First-principles data

| formula | space group | theory | free-carrier plasma energy without interband screening [eV] | minimum principal-axis bare plasma energy ħω_p,min [eV] | lowest plasmon energy [eV] | −ε<sub>1</sub>/ε<sub>2</sub> at 633 nm | solar absorptance α<sub>s</sub> (opaque) [%] | luminous transmittance T<sub>lum</sub> for a 10 nm thin film [%] |
|---|---|---|---|---|---|---|---|---|
| Ca<sub>2</sub>Ag<sub>3</sub>Zn<sub>5</sub> | P-4m2, #115 | r2SCAN | 5.70 | 4.11 | 9.83 | 2.0 | 19 | 38 |
| CaMnCuC | P4/nmm | r2SCAN | 3.29 | 1.96 | 11.44 | 0.21 | 49 | 40 |